Within r²SCAN, La2MgSn9 in P4/mmm is found to have a mean Bader charge (La) of 1.34 e, a mean Bader charge (Mg) of 1.53 e and a mean Bader charge (Sn) of -0.47 e.

orthorhombic YMn3Ni2 in Cmmm was studied in r²SCAN, where its states at the Fermi level equals 0.62 per eV per atom.

In2GeS in Pmn21 was studied in r²SCAN, where its energy relative to the I-42d order equals 40.67 meV/atom.

LiPdGeO$_4$ in No. 74 was studied in HSE, where its sizes of the largest moments within atomic spheres (Pd) equals 0.54 μB and its sizes of the largest moments within atomic spheres (O) equals 0.14 μB.

Within GGA-PBEsol, SrMgGa$_2$ in No. 225 (remark: without LO-TO splitting) is found to have a top optical phonon of 171 cm⁻¹.

Within r²SCAN+rVV10 shifted to the HSE06 gap, CrPSe$_4$ in No. 2 is found to have a refractive index at long wavelengths of 2.78, an electronic permittivity of 7.73, a refractive index at 589 nm of 3.34, a birefringence at long wavelengths of 0.653, a birefringence at 589 nm of 1.150 and an onset of direct absorption at 1 per μm of 1.76 eV.

Within r²SCAN+rVV10 with HSE06 band edges, Br$_{\mathrm{Se}}$ in clausthalite (PbSe) (growth conditions giving the lowest defect formation energy) (remark: further charges may be stable) is found to have a formation energy with Fermi level in mid gap of -0.08 eV.

Within r²SCAN, Ag2ZnSiO4 in I-42m is found to have a lowest optical phonon at the zone centre (negative if imaginary) of 23.64 cm⁻¹.

Within r²SCAN+rVV10, Mo3Se2S4 in P-6m2 is found to have an electrons per atom (filled shells, Mo 4d) of 5.2, a band centre from the valence band top (filled shells, Mo 4d) of -3.38 eV, an electrons per atom (filled shells, Se 4p) of 4.2, a band centre from the valence band top (filled shells, Se 4p) of -3.29 eV, an electrons per atom (filled shells, S 3p) of 4.3 and a band centre from the valence band top (filled shells, S 3p) of -3.93 eV.

Rb8Au2O3 in C2/m was studied in HSE, where its calculated band gap equals 1.8 eV.

Within r²SCAN+rVV10, CaF$_2$(111) on a Fe(111) substrate (remark: an idealized interface; this method failed its lab check) is found to have an inverse interface capacitance with relaxed ions of 0.1 m²/F and an added equivalent oxide thickness with relaxed ions of 0.0 Å.

Na$_2$CuAs in No. 63 was studied in r²SCAN, where its electron density of states mass equals 0.49 m_e, its effective density of conduction states at 300 K equals 8.6e+18 per cm³, its distance to the next conduction band equals 0.01 eV, its hole mass equals 0.68 m_e, its hole density of states mass equals 0.96 m_e and its effective density of valence states at 300 K equals 2.4e+19 per cm³.

Cs2Na2TiTe4 in C222 was studied in r²SCAN+rVV10, where its electron density of states mass equals 9.0 m_e, its effective density of conduction states at 300 K equals 6.7e+20 per cm³, its distance to the next conduction band equals 0.01 eV, its hole mass equals 0.97 m_e, its hole density of states mass equals 0.94 m_e and its effective density of valence states at 300 K equals 2.3e+19 per cm³.

Within r²SCAN+rVV10, Pd(100) on a La$_2$O$_2$S(01$\bar{1}$1) substrate (remark: this method failed a lab check: work of separation) is found to have a work of separation of 1.52 J/m².

Ba$_8$Ag$_2$Ge in No. 8 was studied in r²SCAN, where its magnetisation equals 0.032 T and its spin polarisation at Fermi level equals 10 %.

Within r²SCAN with spin–orbit coupling, Sb2Te3 in P-3m1 (remark: The undoped crystal's own electrons and holes change the coefficient by 10 μV/K or more up to 10¹⁸ per cm³ at 300 K, up to 10¹⁹ at 600 K and up to 10²⁰ at 900 K, and the second set's often at heavier doping and lower temperature too. Those values hang on the gap, and on giving electrons and holes the same relaxation time. r2SCAN usually makes a gap too narrow. HSE06 gives these bands a gap of 0.16 eV) is found to have a undoped Seebeck coefficient (300 K) of -20 μV/K, a undoped Seebeck coefficient (600 K) of -6 μV/K and a undoped Seebeck coefficient (900 K) of 1 μV/K.